First-principles data

## Pd₄Se(001) [P-42₁c] deposited on Y₂Si₂O₇(110) [C2/m]
r²SCAN+rVV10 results
shortest distance across: 2.13 Å
interface dipole: 0.458 eV

## Sr3ZnPtO6 [R-3c], Sr vacancy
HSE06 hybrid DFT results
remark: further charges may be stable
transition level above valence band (-1/-2): 0.74 eV
transition level below conduction band (-1/-2): 3.65 eV

## C (carbon) [Fd-3m], Be_C–Si_C center
HSE06 hybrid DFT results
transition level above valence band (0/-1): 3.78 eV
transition level below conduction band (0/-1): 1.52 eV
transition level above valence band (-1/-2): 4.41 eV
transition level below conduction band (-1/-2): 0.89 eV

## BaCoN₃ [Cmcm]
r2SCAN meta-GGA results
largest spin moment within a sphere: 1.41 μB

## NaAlO₂ (sodium metaaluminate) [Fd-3m]
r2SCAN meta-GGA results
volume: 16 Å³ per atom

## Sr₃CaF₈ [I4/mmm], holes in the valence band
r²SCAN + SOC results
Seebeck coefficient at 600 K (doping 1e+18 per cm³): 910 μV/K
Seebeck coefficient at 600 K (doping 1e+19 per cm³): 712 μV/K
Seebeck coefficient at 600 K (doping 1e+20 per cm³): 514 μV/K
Seebeck coefficient at 600 K (doping 1e+21 per cm³): 318 μV/K

## Cd₃N [P-6m2]
HLE17 results
density of states within about 0.2 eV of the Fermi level: 0.529 states/eV per atom
mean Fermi velocity: 4.932 10⁵ m/s

## Zr₅BN₄ (0 0 1) [I4/m]
the study of adsorption in HSE06+D4 (starting from r²SCAN's structures) results
adsorption energy of H by HSE06+D4: -0.37 eV

## Y4MnN5 [I4/m]
r2SCAN meta-GGA results
remark: the magnetic order is undecided
largest atomic moment: 3.65 μB
magnetisation: 0.00 T
lead of parallel spins over the best other order: 0.0 meV per magnetic atom

## Rb₂Pa₂S₅ [Cmce]
r²SCAN+rVV10 results
magnetisation: 0.10 T

## Ca4GeN4 [P-1]
r2SCAN meta-GGA results
electron density of states mass: 0.37 m_e
effective density of conduction states at 300 K: 5.6e+18 per cm³
distance to the next conduction band: 1.04 eV
hole mass: 2.7 m_e
hole density of states mass: 4.5 m_e
effective density of valence states at 300 K: 2.4e+20 per cm³

## Na6CeO5 [I4mm], at 300 K
r2SCAN meta-GGA results
frequency below which heat is carried (50%): 60 cm-1
frequency below which heat is carried (90%): 263 cm-1

## CaGeO₃ (calcium metagermanate) [I4₁/a], 300 K
r2SCAN meta-GGA results
cubic forces at classical thermal displacements percent of harmonic: 15
four phonon percent of heat carrying phonons scattering: 4
tunnelling percent of conductivity: 17

## MgMnCoPt [F-43m]
PBEsol+DMFT results
largest lasting moment of a d shell in the paramagnet: 3.728 μB
largest instantaneous moment of a d shell: 3.850 μB

## Bi₃ScO₆ [R-3], Biᵢ, in the growth limit that most favours this defect
r²SCAN with HSE06 band edges results
remark: further charges may be stable
formation energy with Fermi level at valence band top (charge +3): -2.26 eV
formation energy with Fermi level at valence band top (charge +1): 1.17 eV
formation energy with Fermi level at valence band top (charge 0): 3.85 eV
formation energy with Fermi level at valence band top (charge -1): 5.73 eV

## B1 titanium monocarbide (1 1 1), top layer a half-occupied layer of Ti, then C
r2SCAN meta-GGA results
tensile surface stress averaged over directions: -1.4 N/m

## SrYPt₂As₂ [P6₃/mmc]
r2SCAN meta-GGA results
nearest neighbours (Pt–As): 2.47 Å
nearest neighbours (Y–Pt): 3.09 Å
nearest neighbours (Sr–As): 3.29 Å

## ZnInAlSe₄ [I-4]
r²SCAN+rVV10 results
hole mass (in the ab plane): 0.87 m_e
hole mass (along c): 0.88 m_e

## TlMnSn₂Cl₈ [P-1]
r²SCAN+U+rVV10 results
band centre from the valence band top (filled shells, Sn 5s): -4.38 eV
electrons per atom (filled shells, Sn 5p): 1.4
electrons per atom (filled shells, Cl 3p): 5.4
band centre from the valence band top (filled shells, Cl 3p): -2.31 eV

## ZrTe2 [P-3m1]
vdW-DF3-opt2 results
net moment: 0.0 μB per atom

## OsSi(100) [P2₁3]/HgCdTe₂(001) [P-4m2] [zincblende (100)] interface
r²SCAN+rVV10 with HSE06 band edges results
conduction offset (film less substrate): 0.71 eV

## YbCu2Mo3O12 [P21/m]
HSE06 hybrid DFT results
calculated band gap: 0.6 eV

## BaGe₂F₆ [C2/c]
r2SCAN meta-GGA results
electrons per atom (filled shells, Ba 5p): 6.0
band centre from the valence band top (filled shells, Ba 5p): -11.15 eV
electrons per atom (filled shells, Ge 4s): 1.6
band centre from the valence band top (filled shells, Ge 4s): -3.95 eV
electrons per atom (filled shells, Ge 4p): 1.1
band centre from the valence band top (filled shells, Ge 4p): -3.31 eV

## HfNb2S3 [P-62m], partner: Al(001)
r2SCAN meta-GGA results
work of adhesion to Al(001) by r2SCAN: 1.83 J/m²
wetting ratio with Al(001) by r2SCAN: 0.85